Calculated properties

Formula & Space group & Case & Theory & Holes' conductivity mass on HSE06's bands [mₑ] \\
\hline
H$_{3}$Li$_{2}$Na & Immm, #71 & carriers: holes & a thermal average over PBEsol's bands (fitted to HSE06's) & 0.628 \\